- Ac2TcO5 (space group I4/m): r²SCAN effective mass of conduction electrons within the a–b plane 6.8 mₑ, electron m* (∥ c) 10 mₑ
- cubic Y₂O₃, Al–O defect pair (Al_Y–Oᵢ): HSE (remark: shallow levels aren't counted) highest thermodynamically stable charge state 2 e, lowest charge at which the defect is stable -2 e
- X2-Sc2SiO5 (space group C2/c), holes: HSE06 + spin-orbit coupling thermoelectric power (TEP) at 600 K with doping of 1e+18 per cubic centimetre 768 μV K⁻¹, thermoelectric power (TEP) at 600 K with doping of 1e+19 per cubic centimetre 570 μV K⁻¹, thermoelectric power (TEP) at 600 K with doping of 1e+20 per cubic centimetre 371 μV K⁻¹, thermoelectric power (TEP) at 600 K with doping of 1e+21 per cubic centimetre 166 μV K⁻¹
- orthorhombic FrInTe (space group Cmcm): r²SCAN+rVV10 Fr-site Vzz -6.62 ×10²¹ V/m², Fr quadrupolar asymmetry parameter ηQ 0.04, In-site Vzz -13.1 ×10²¹ V/m², In quadrupolar asymmetry parameter ηQ 0.48, modulus of the indium nuclear quadrupole coupling e²Qq/h 244 MHz, highest zero-field quadrupole resonance frequency of the In nuclei 39.9 MHz
- Sr₀.₅Ca₀.₅Zr₀.₅Ti₀.₅O₃/CaZrO₃ heterojunction (substrate: Sr₀.₅Ca₀.₅Zr₀.₅Ti₀.₅O₃(001)): a dielectric-dependent hybrid + spin-orbit coupling (remark: this method failed a lab check: barrier for electrons) electron barrier from the first layer into the second layer 1.256 eV
- tetragonal Ti₂ZnIn (space group P4/mmm): r²SCAN density of states at the Fermi energy 0.26 per eV per atom
- Tl3SbS4 (space group P-1), electrons: HSE06 + spin-orbit coupling maximum PF/τ at 300 K 4.8 ×10¹⁰ W/(m K² s), maximum PF/τ at 600 K 14 ×10¹⁰ W/(m K² s), maximum PF/τ at 900 K 22 ×10¹⁰ W/(m K² s)
- monoclinic La₅Cu₂Ga₅ (space group C2/m): r²SCAN Cu-site Vzz 6.30 ×10²¹ V/m², Cu quadrupolar asymmetry parameter ηQ 0.23, modulus of the copper nuclear quadrupole coupling e²Qq/h 33.5 MHz, highest zero-field quadrupole resonance frequency of the Cu nuclei 16.9 MHz
- trigonal Na₂SrO₂ (space group P-3m1): mBEEF (remark: doubtful: the cell isn't fully relaxed) calculated bandgap energy 3.60 eV
- monoclinic LiSO₃F (space group C2/m), +1.5% biaxial strain in the (001) plane: r²SCAN+D3(BJ) frequency of the lowest Γ-point optical mode (negative values denote imaginary frequencies) 22.52 1/cm
- trigonal La₂Rh (space group P-3m1): HSE electronic DOS in a window of about ±0.2 eV centered on the Fermi energy 0.800 states/eV per atom, average Fermi velocity 4.449 10⁵ m/s, Hill shear modulus 11.10 GPa, Young's modulus (Voigt–Reuss–Hill average) 28.44 GPa, single-crystal elastic constant C11 60.46 GPa, single-crystal elastic constant C12 21.43 GPa
- a-Si₀.₅₈N₀.₄₂ (2.467 g/cc): r²SCAN+rVV10 (remark: a learned potential made the glass; this method failed its lab check; its conductivities tend to be low) Allen-Feldman thermal conductivity at 100 K 0.418 W/m-K, Allen-Feldman thermal conductivity at 150 K 0.626 W/m-K, Allen-Feldman thermal conductivity at 200 K 0.768 W/m-K, Allen-Feldman thermal conductivity at 250 K 0.867 W/m-K, Allen-Feldman thermal conductivity at 400 K 1.02 W/m-K, Allen-Feldman thermal conductivity at 500 K 1.07 W/m-K